DFT results

| compound | space group | case | theory | remark | result |
|---|---|---|---|---|---|
| MnSe5Sn4 | No. 79 | - | r2SCAN+rVV10 | - | energy above the ground-state hull 63 meV/atom; cohesive energy of the solid 3.59 eV/atom; density 5.93 g/cc; SOC-corrected formation energy -0.496 eV/atom |
| CoRuS2 | No. 115 | - | r2SCAN+rVV10 | - | Vzz at the Co nucleus -0.49 ×10²¹ V/m²; EFG asymmetry (Co) 0.00; unsigned quadrupole coupling constant (QCC) of Co 5.01 MHz; highest-frequency Co NQR line 1.07 MHz; Vzz at the Ru nucleus 0.78 ×10²¹ V/m²; EFG asymmetry (Ru) 0.00 |
| orthorhombic calcium zirconate | - | biaxially strained by +2.4% in the (010) plane, cell otherwise fixed | GGA-PBEsol | - | mean biaxial stress (tension positive) 8.613 GPa |
| Cl6LiMgMo | No. 163 | - | r2SCAN+U shifted to the HSE06 gap | - | n⊥c (λ = 589 nm) 1.95; refractive index at 589 nm for light polarized along c 1.92 |
| MnO2Te | No. 166 | - | r2SCAN+U | - | total magnetic moment per atom 0.00 μB/atom |
| scheelite-type silver pertechnetate | - | - | r2SCAN with spin–orbit coupling | - | Seebeck coefficient at zero doping and T = 900 K -627 μV/K |
| Cd3Hg2MgTe6 | No. 156 | under uniaxial strain of +2.4% in the [1-100] direction | GGA-PBEsol | doubtful: differences from other cells or methods may come from unequal k-meshes, smearings or other settings | softest optical mode frequency at q = 0 (negative if unstable) 16.25 cm^-1 |
| Ni(001) on TiO2(110) (rutile structure) | - | - | r2SCAN+rVV10 | - | interlayer distance at the interface 1.37 angstrom |
| PdSnYb | No. 189 | - | r²SCAN | - | B0 86 GPa |
| C5Ti8 | No. 166 | - | r²SCAN | - | plasma frequency ωp 1.95 eV; product of resistivity and mean free path 34.1 ×10⁻¹⁶ Ω m²; plasma frequency along the direction where it is lowest 1.90 eV; largest intraband plasma frequency 1.97 eV; figure of merit ρλ along the optimal transport axis 33.0 ×10⁻¹⁶ Ω m² |
| CuScTeO6 | P42nm | - | r²SCAN | - | energy above the ground-state hull 54 meV/atom; cohesive energy of the solid 4.72 eV/atom; density 5.53 g/cc; SOC-corrected formation energy -1.686 eV/atom |
| Br2ILa | No. 63 | - | HSE | - | calculated direct gap Eg^dir 3.32 eV; calculated Eg (with SOC) 2.92 eV; calculated minimum vertical band gap in the presence of SOC 3.21 eV |
| FeHfSi | No. 62 | - | r²SCAN | - | logarithmic derivative of the magnetic moment with respect to volume 1.33; bulk modulus −V(∂P/∂V) 164 GPa |
| Cd2InKSe4 | No. 121 | biaxially strained by +3% in the (001) plane, cell otherwise fixed | r²SCAN | - | ΔE vs. the undeformed cell 16.80 meV/atom; mean biaxial stress (tension positive) 2.716 GPa |
| Fm-3m GdSb (100)/P-3m1 Ge2Sb2Te5 (0001) contact | - | - | r2SCAN+rVV10 with HSE06 band edges | this method failed a lab check: a barrier's change between two metals on one substrate; 4f levels left out | electron injection barrier -0.10 eV; hole injection barrier 0.43 eV |
| CuGeZr4 | No. 124 | - | r²SCAN | - | plasma frequency ωp 2.96 eV; RMS Fermi velocity 2.39 ×10⁵ m/s; product of resistivity and mean free path 15.4 ×10⁻¹⁶ Ω m²; plasma frequency along the direction where it is lowest 2.50 eV; largest intraband plasma frequency 3.71 eV; figure of merit ρλ along the optimal transport axis 10.7 ×10⁻¹⁶ Ω m² |
| Al3InN10Sc4Y2 | No. 12 | - | DFT-LDA | doubtful: it includes the strain energy of another functional's geometry | mixing energy relative to YSc2In2N5 and YSc2Al2N5 in the C2/m structure 7.649 meV/atom |
| cubic sodium selenoantimonate | - | - | r2SCAN and r2SCAN+rVV10 | signs depend on the cell's orientation | ionic Pockels tensor component r41^ion -0.82 pm/V |
| As8CoFeMn2 | No. 12 | - | GGA-PBEsol | - | E_form -0.31 eV/atom |
| laihunite (Fe3O8Si2) | - | at a temperature of 300 K | r2SCAN+U | - | median mean free path (MFP) of heat-conducting phonons 45 nm; median vg of heat-carrying phonons 3.7 km/s; median phonon scattering time for heat-carrying modes 10 ps |
| Rb4H4Te2O10·10H2O | P-1 | - | r²SCAN | - | effective mass of electrons along the crystallographic a axis 0.65 m0; electron effective mass along a direction 13° from [011] 1.0 m0; electron effective mass along a direction 14° from [01−1] 1.1 m0 |
| AgCdSc4 | No. 65 | - | DFT-LDA | - | electronic DOS in a window of about ±0.4 eV centered on the Fermi energy 1.461 states/eV per atom |
| F2OSe2Sr2Zn2 | No. 139 | - | HSE06+BSE | - | Eb (lowest direct exciton) 0.489 eV; index of refraction at 589 nm (excitons included) 2.358 |
| Ag3P6Si3Sn2 | No. 217 | - | r2SCAN+rVV10 | - | density 4.96 g/cc; energy above the lowest-energy combination of other phases -57 meV/atom; cohesive energy of the solid 3.90 eV/atom |
| Eu2O6SbSc | No. 225 | - | r²SCAN | - | electron occupation of the 5s subshell per antimony atom 0.6; band center ε_5s − E_VBM of occupied Sb states -11.38 eV; electron occupation of the 5p subshell per antimony atom 1.0; band center ε_5p − E_VBM of occupied Sb states -8.27 eV; electron occupation of the 2p subshell per oxygen atom 5.0; band center ε_2p − E_VBM of occupied O states -5.86 eV |
| YCu2Sb2 | Cmcm | (010) surface | r2SCAN+rVV10 | - | surface energy 1.14 J m-2 |
| Ca3Zr2SnN6 | C2/m | at 600 K | r²SCAN | - | lattice contribution to the thermal conductivity 4.1 W m⁻¹ K⁻¹; lattice thermal conductivity κ_pure of isotopically pure material 4.1 W m⁻¹ K⁻¹; polycrystalline lattice thermal conductivity (100 nm grain size) 3.2 W m⁻¹ K⁻¹; phonon thermal diffusivity Dph 1.4 mm²/s; isochoric heat capacity per unit volume 2.94 MJ/(m³ K); heat-capacity-weighted relative anharmonic linewidth (% of phonon frequency) 6.1 |
| Hf2ScSn2 | No. 127 | - | r²SCAN | - | total magnetic moment per atom 0.13 μB/atom |
| TaNbO4 | C2/m | (001) surface | the study of adsorption in HSE06 (starting from r2SCAN's structures) | - | ΔE_ads(CO) at the HSE06 level -0.84 eV |
| Al2CoNiPt2Ti2 | No. 115 | - | r²SCAN | - | modulus of rigidity (G) 61.0 GPa; tensile modulus 165 GPa; Poisson's coefficient ν 0.36; density 9.80 g/cc; bulk modulus −V(∂P/∂V) 191 GPa; A^U 2.4 |
| AgHgO4V | No. 15 | - | HSE | - | calculated Eg 2.90 eV |
| Cd2HgS2Se | No. 160 | - | r2SCAN+D3(BJ)-ATM | - | hole effective mass mh* harmonically averaged over directions 0.185 m0 |